At the r2SCAN meta-GGA level, PdPtAgAl [#99] shows a palladium electric field gradient (V$_{zz}$) of 4.01 ×10²¹ V/m², a quadrupole asymmetry parameter for palladium of 0.00, a magnitude of the Pd quadrupole coupling constant of 63.9 MHz, a highest zero-field quadrupole resonance frequency of the Pd nuclei of 19.2 MHz, a silver electric field gradient (V$_{zz}$) of -1.90 ×10²¹ V/m² and a quadrupole asymmetry parameter for silver of 0.00.

According to r2SCAN meta-GGA, CsCdPdF5 [Imma] has a cesium electric field gradient (V$_{zz}$) of -5.43 ×10²¹ V/m², a quadrupole asymmetry parameter for cesium of 0.42, a magnitude of the Cs quadrupole coupling constant of 0.451 MHz, a highest zero-field quadrupole resonance frequency of the Cs nuclei of 0.095 MHz, a cadmium electric field gradient (V$_{zz}$) of 5.02 ×10²¹ V/m² and a quadrupole asymmetry parameter for cadmium of 0.66.

According to r²SCAN+U, BaAg$_{2}$NiF$_{6}$ [#14] has a nickel electric field gradient (V$_{zz}$) of -2.22 ×10²¹ V/m², a quadrupole asymmetry parameter for nickel of 0.83, a magnitude of the Ni quadrupole coupling constant of 8.68 MHz and a highest zero-field quadrupole resonance frequency of the Ni nuclei of 4.82 MHz.

According to r2SCAN meta-GGA, cubic double perovskite Ba$_{2}$YIrO$_{6}$ has a barium electric field gradient (V$_{zz}$) of 0.00 ×10²¹ V/m², an yttrium electric field gradient (V$_{zz}$) of 0.00 ×10²¹ V/m², an iridium electric field gradient (V$_{zz}$) of 0.00 ×10²¹ V/m², an oxygen electric field gradient (V$_{zz}$) of 6.73 ×10²¹ V/m², a quadrupole asymmetry parameter for oxygen of 0.00 and a magnitude of the O quadrupole coupling constant of 4.17 MHz.

At the r²SCAN+rVV10 level, Cs$_{2}$Pd$_{2}$NpTe$_{4}$ [#12] shows a cesium electric field gradient (V$_{zz}$) of -6.99 ×10²¹ V/m², a quadrupole asymmetry parameter for cesium of 0.19, a magnitude of the Cs quadrupole coupling constant of 0.580 MHz, a highest zero-field quadrupole resonance frequency of the Cs nuclei of 0.124 MHz, a palladium electric field gradient (V$_{zz}$) of -8.28 ×10²¹ V/m² and a quadrupole asymmetry parameter for palladium of 0.89.

According to r2SCAN meta-GGA, MgPdZn4 [F-43m] has a magnesium electric field gradient (V$_{zz}$) of 0.00 ×10²¹ V/m², a palladium electric field gradient (V$_{zz}$) of 0.00 ×10²¹ V/m², a zinc electric field gradient (V$_{zz}$) of -2.63 ×10²¹ V/m², a quadrupole asymmetry parameter for zinc of 0.00, a magnitude of the Zn quadrupole coupling constant of 7.74 MHz and a highest zero-field quadrupole resonance frequency of the Zn nuclei of 2.32 MHz.

According to r2SCAN meta-GGA, FeIr$_{5}$ [#8] has an iron electric field gradient (V$_{zz}$) of 1.05 ×10²¹ V/m² and a quadrupole asymmetry parameter for iron of 0.34.

According to r²SCAN+rVV10, BaPa$_{2}$Se$_{5}$ [#140] has a barium electric field gradient (V$_{zz}$) of 0.12 ×10²¹ V/m², a quadrupole asymmetry parameter for barium of 0.00, a magnitude of the Ba quadrupole coupling constant of 0.711 MHz and a highest zero-field quadrupole resonance frequency of the Ba nuclei of 0.355 MHz.